Compound & Space group & Case & Theory & Remark & Result \\
\hline
bixbyite In2O3 & Ia-3 & C on O's site next to a vacancy of O & HSE & - & Eb (Fermi level at the conduction band minimum, energy cost of separating the pair) 1.59 eV; Eb (neutral defects, energy cost of separating the pair) 1.59 eV \\
β-gallium(III) oxide & #12 & In–F complex (In_Ga–F_O) & r²SCAN & - & Eb (F_O[+1] + In_Ga[0] → (F_O-In_Ga)[+1], energy cost of separating the pair) 0.01 eV \\
calcium fluoride (CaF2) & #225 & O–La complex (O_F–La_Ca) & PBE0 & the host may rearrange around La_Ca–O_F(+2); the host may rearrange around O_F(+1) & Eb (La_Ca[+1] + O_F[+1] → (La_Ca-O_F)[+2], energy cost of separating the pair) -0.51 eV \\
monoclinic hafnia & - & Zr–Sr complex (Zr_Hf–Sr_Hf) & HSE & the host may rearrange around Sr_Hf–Zr_Hf(+2); the host may rearrange around Sr_Hf(+2) & Eb (Sr_Hf[+2] + Zr_Hf[0] → (Sr_Hf-Zr_Hf)[+2], energy cost of separating the pair) -0.42 eV \\